Calculated properties

Calculations on cubic YSc3Fe in Pm-3m with r2SCAN yield a R at λ = 450 nm of 60 %, a R at λ = 550 nm of 50 %, a R at λ = 633 nm of 49 % and a R at λ = 650 nm of 50 %.
Calculations on tetragonal SnIrO4 in I41md with r2SCAN+rVV10 yield an E_form of -1.40 eV per atom.
Calculations on tetragonal Sr2CuAgN in P4/mmm with r2SCAN yield a magnitude of e²qQ/h at the Cu site of 44.8 MHz, a highest pure quadrupole resonance frequency of copper of 22.4 MHz, an Ag-site Vzz of -5.02 ×10²¹ V/m², an EFG asymmetry parameter η at the Ag site of 0.00, a N-site Vzz of 3.68 ×10²¹ V/m² and an EFG asymmetry parameter η at the N site of 0.00.
With HSE06, we obtain for cubic ordered Hf0.5Zr0.5Mo2 in F-43m (remark: without LO-TO splitting) a highest Γ-point phonon frequency of 331 cm⁻¹.
With HSE06, we obtain for V_Si in monoclinic Al2Si2O7 in C2/c (remark: further charges may be stable) a transition level (2+/0) above Ev of 1.69 eV, a transition level (2+/0) below Ec of 5.50 eV, a transition level (0/2-) above Ev of 3.33 eV, a transition level (0/2-) below Ec of 3.86 eV, a triple acceptor level (2-/3-) above Ev of 3.63 eV and a triple acceptor level (2-/3-) below Ec of 3.56 eV.
With r2SCAN, we obtain for CeRh2Si2 in I4/mmm a nearest-neighbour Rh–Si distance of 2.41 Å and a nearest-neighbour Ce–Si distance of 3.15 Å.
With r2SCAN+rVV10, we obtain for rhombohedral LaAlO3 (01-12) with a hexagonal Zr5Si3 (10-10) overlayer a minimum interfacial distance of 2.01 Å.
With r2SCAN with HSE06 band edges, we obtain for a Ni4B3 contact on β-Ga2O3 (001) (remark: this method failed its lab check) an n-type SBH of 0.74 eV and a p-type SBH of 3.45 eV.